Computed values

PET-MAD-S 1.6 (machine-learned potential) predicts that AlBAs2 (P-4m2) (+1.5% biaxial strain in the (001) plane) has a volume per atom of 18 Å³/atom.
r2SCAN meta-GGA gives CoFeNbTi (F-43m, no. 216) an interband contribution to ε_2 at 0.5 eV of 77, an interband contribution to ε_2 at 0.75 eV of 32, an interband contribution to ε_2 at 1 eV of 22, an interband contribution to ε_2 at 1.25 eV of 22, an interband contribution to ε_2 at 1.5 eV of 27 and an interband contribution to ε_2 at 2 eV of 26.
r2SCAN meta-GGA predicts that LaO6PaRa2 (Fm-3m, no. 225) has an occupation n_5f per Pa atom of 1.6, an occupied Pa 5f band center relative to the valence band maximum of -1.52 eV, an occupation n_2p per O atom of 4.9 and an occupied O 2p band center relative to the valence band maximum of -1.69 eV.
r²SCAN+U gives O8TiV3 (Cc, no. 9) a volume per atom of 12 Å³/atom.
r2SCAN meta-GGA gives Cd4Te5Zn (310) (I-4, no. 82) a specific surface energy of 0.4 J/m2.
r2SCAN meta-GGA predicts that La8PtRh2Ru (P2/m, no. 10) has a volume per atom of 33 Å³/atom.
GGA-PBEsol predicts that AgBaInZn (R3m, no. 160) has a lowest q = 0 optical phonon frequency ν_opt (minus sign if imaginary) of 62.22 cm^-1.
SOGGA gives C2Mo2NbW (P21, no. 4) a mean density of states in a window of roughly ±0.4 eV centred on E_F of 0.497 states/eV per atom.
r²SCAN with HSE06 band edges predicts that K(Er) in ErH2K3O10Si3 (Pnma, no. 62) (under the most favorable growth conditions for the defect) (remark: further charges may be stable) has a defect formation energy of the -1 charge state for E_F at the valence band edge of 5.49 eV and a defect formation energy of the -2 charge state for E_F at the valence band edge of 8.41 eV.
r²SCAN+rVV10 with HSE06 band edges predicts that Ni(In) in AsIn2P (I-42d, no. 122) has a charge-state transition level (0/1-) referenced to the VBM of 0.47 eV and a charge-state transition level (0/1-) under the CBM of 0.43 eV.
r2SCAN meta-GGA predicts that CaAg3Zn2 (P63/mmc) has an interband contribution to ε_2 at 0.5 eV of 68, an interband contribution to ε_2 at 0.75 eV of 34, an interband contribution to ε_2 at 1 eV of 27, an interband contribution to ε_2 at 1.25 eV of 21, an interband contribution to ε_2 at 1.5 eV of 13 and an interband contribution to ε_2 at 2 eV of 10.
r2SCAN meta-GGA predicts that Pt6ScZr (P63/mmc, no. 194) has a net magnetic moment μ of 0.0 Bohr magnetons per atom.
GGA-PBEsol gives Br6In2KLa (R3, no. 146) a lowest q = 0 optical phonon frequency ν_opt (minus sign if imaginary) of 31.27 cm^-1, an average high-frequency dielectric constant of 3.810, a directionally averaged long-wavelength refractive index of 1.952 and a double refraction (n_e − n_o) of -0.042.
r2SCAN meta-GGA gives Sr7Sn3O2 (Cmmm) a mean Bader atomic volume of strontium of 20.6 Å3, a mean Bader atomic volume of tin of 54.1 Å3 and a mean Bader atomic volume of oxygen of 16.9 Å3.
r2SCAN meta-GGA predicts that GaNV2 (10-10) (P63/mmc, no. 194) has a r²SCAN adsorption energy E_ads of molecularly adsorbed H2 of -0.32 eV.
r2SCAN meta-GGA predicts that scheelite-type neodymium orthoarsenate (at a temperature of 300 K) has a 50% thermal conductivity accumulation frequency of 69 cm^-1 and a 90% thermal conductivity accumulation frequency of 185 cm^-1.